Computed values

r2SCAN meta-GGA predicts that Ca₂InVO₆ (P2₁/c, monoclinic) has an average net Bader charge per Ca atom of 1.60 e, an average net Bader charge per In atom of 1.96 e, an average net Bader charge per V atom of 2.40 e and an average net Bader charge per O atom of -1.26 e. r²SCAN+rVV10 predicts that BaLaAgTe₂S (Cmcm, orthorhombic) (at 600 kelvin) has a wavenumber below which modes carry 50% of the heat in a polycrystal with 100 nm grains of 39 cm^-1 and a wavenumber below which modes carry 90% of the heat in a polycrystal with 100 nm grains of 96 cm^-1. r²SCAN+rVV10 gives TlMnZrTe₃ (Cmcm, orthorhombic) a resistivity–mean free path product along the worst axis of 104 ×10⁻¹⁶ Ω m² and a spin polarization P of the electric current of -100 %. DFT (PBEsol) gives SrAu₂MgSn (I4̄m2, tetragonal) a bulk modulus of 67 GPa. r2SCAN meta-GGA gives NdNi₂Al₃ (P6/mmm, hexagonal) a frequency of the highest phonon mode of 460 cm^-1, an average phonon frequency of 204 cm^-1, a TD derived from the average phonon frequency of 391 K, a maximum phonon gap of 0 cm^-1, a vibrational zero-point energy of 38.0 meV/atom and a gravimetric heat capacity at constant volume (298 K) of 0.398 kJ/(kg K). r2SCAN meta-GGA predicts that a substitutional cadmium impurity at the aluminum site (site 2 of 3) in Al₃P₂As (Cmc2₁, orthorhombic) (site fraction 1/36) (remark: doubtful) has a substitutional energy of 1.99 eV. r²SCAN+rVV10 with HSE06 band edges gives a LaTaO₄(001) (P2₁/c)/MgF₂(100) (P4₂/mnm) stack a valence band offset of the film with respect to the substrate of 2.10 eV and a conduction band offset of the film with respect to the substrate of -2.54 eV. r2SCAN meta-GGA predicts that SrCo₂AsP (I4mm, tetragonal) has an unscreened intraband plasma energy of 4.08 eV, a minimum principal-axis bare plasma energy ħω_p,min of 2.47 eV, a lowest bulk plasmon energy of 16.00 eV, an opaque-surface solar absorptance α_sol of 50 %, a visible light transmittance of a 10 nm film of 39 % and a hyperbolic bandwidth of 0.00 eV. BEEF-vdW, with its ensemble's spread predicts that Rh₂TiSn (I4/mmm, tetragonal) has a formation enthalpy of -0.71 eV per atom. r²SCAN+rVV10 predicts that Y2CuTe (Cmcm) has a bulk modulus of 69 GPa. r2SCAN meta-GGA predicts that La₂RhCu₂ (C2/m, monoclinic) has an average atomic basin volume of lanthanum from Bader analysis of 23.7 Å^3, an average atomic basin volume of rhodium from Bader analysis of 24.1 Å^3 and an average atomic basin volume of copper from Bader analysis of 20.9 Å^3. HSE06 hybrid DFT predicts that BaWN₃ (P2, monoclinic) has a theoretical electronic band gap of 1.74 eV. r2SCAN meta-GGA predicts that PtGeO₄ (P2/m, monoclinic) has a stiffness coefficient c46 of 68.2 GPa. r²SCAN + SOC predicts that LaAgZnF6 (P42nm) has a spin splitting ΔEVB of 2 meV and a SOC-induced conduction-band spin splitting of 0.00 meV. r2SCAN meta-GGA gives Ca₄In₃ (R3̄, rhombohedral) an occupation n_5s per In atom of 1.6, a DOS-weighted average of E − EF over occupied In 5s states of -5.20 eV, an occupation n_5p per In atom of 3.0 and a DOS-weighted average of E − EF over occupied In 5p states of -1.34 eV. r2SCAN meta-GGA gives FeB-type YPt a stiffness coefficient c44 of 47.3 GPa, a stiffness coefficient c55 of 34.3 GPa and a stiffness coefficient c66 of 45.8 GPa. r2SCAN meta-GGA predicts that Cs₂SeI₄ (I4/mmm, tetragonal) (using the Cs₂TeI₄ cell parameters) has a lowest ω_opt(Γ) (< 0 if imaginary) of 16.83 cm^-1. r2SCAN meta-GGA gives Sr₂OI₂ (Ibam, orthorhombic) an elastic shear modulus of 10 GPa and an E-modulus of 28 GPa. optPBE-vdW predicts that MoRu₃NiSi₇ (Pmm2, orthorhombic) has a DOS near EF (about ±0.4 eV) of 0.485 states/eV per atom. r²SCAN+rVV10 predicts that CrSeS (P6₃mc, hexagonal) (at 300 kelvin) has a median group velocity of heat-carrying phonons along the direction of lowest thermal conductivity of 1.4 km s⁻¹ and a median phonon scattering time for heat-carrying modes in the direction of poorest heat conduction of 60 ps. r2SCAN meta-GGA gives the (011) surface of BaH(OH) (Pnma) a VBM depth below vacuum of 4.37 eV. r2SCAN meta-GGA predicts that CaTiSiO5 (C2/c) (at 300 K) has a median mean free path (MFP) of heat-conducting phonons of 3.5 nm, a median heat-carrier speed of 3.5 km s⁻¹ and a median lifetime of heat-carrying phonons of 1.2 ps. r2SCAN meta-GGA predicts that the (013) surface of CoNiSi (Pnma) (ending in CoNiSi over CoNiSi) has a specific surface energy of 1.98 J m⁻². r²SCAN+rVV10 predicts that PtTeSe (P3m1, trigonal) has a shortest Pt–Se bond length of 2.58 angstrom and a shortest Pt–Te bond length of 2.65 angstrom.